Cd1 Se2 Zn1 (R3m) by DFT (PBE) -> cell volume (hexagonal axes) 318.0 Å³, number of formula units Z 3
ScNbO4 (scandium niobate) (I41/a) by r2SCAN meta-GGA -> volume of the conventional unit cell 263.3 Å³, number of atoms in the cell 24, volume per atom 10.97 Å³
Ba1 In1 (Cmcm) by r2SCAN meta-GGA -> unit-cell volume (Z = 8) 583.8 Å³
La2ZnTi3O10 (I-4m2) by MACE-MPA-0 (machine-learned potential) -> unit cell volume 404.1 Å³, number of formula units Z 2, volume per atom 12.63 Å³
Ag2Al2TeS3 (C2) by HSE06 hybrid DFT -> volume of the unit cell 376.5 Å³, number of atoms in the cell 16
kesterite CZTS by DFT (PBEsol) -> cell volume 312.0 Å³, number of atoms in the cell 16, volume per atom 19.50 Å³
Au2 Cu1 Pt3 (P-3m1) by EAM (force field) -> unit cell volume 90.05 Å³, number of formula units Z 1
In1 Se3 Y1 (Cmc21) by r2SCAN+rVV10 -> conventional cell volume (20 atoms) 585.4 Å³
cubic SrZrO3 (Pm-3m) by DFT (PBEsol) -> unit cell volume (Z = 1) 70.36 Å³
Au1 Se2 Y1 (P3m1) by DFT (PBE) -> cell volume V 111.5 Å³, number of atoms in the cell 4
CrAs (chromium arsenide) (Pnma) by OFR2 -> unit cell volume (Z = 4) 123.1 Å³
Mn2 O8 Pu1 U1 (Cmmm) by r2SCAN+U -> unit-cell volume 303.4 Å³, number of atoms in the cell 24